| Formula | Space group | System | Method | Remark | Result |
|---|---|---|---|---|---|
| Rb3NbO4 | I-42m | +3% biaxial strain in the (100) plane | evGW0@r2SCAN | - | calculated smallest direct gap 5.275 eV |
| SrNi2Zn3 | Cmcm | - | r2SCAN | - | calculated band gap 0.00 eV |
| glassy 81.8Ta2O5-18.2ZrO2 (mol%) | - | - | r2SCAN+rVV10 | a learned potential made the glass | density 7.440 g/cm³; Young's modulus 100.594 GPa; mean coordination of the cations 5.776; mean bond length 1.981 Å; formation energy -3.086 eV/atom |
| Au5Zn | P-62m | - | PET-OMat-S (machine-learned potential) | - | shear modulus (Hill average) 17.20 GPa; Young's modulus (Hill average) 49.36 GPa; elastic constant C11 143.4 GPa; elastic constant C12 121.4 GPa; elastic constant C13 107.9 GPa; elastic constant C33 170.8 GPa |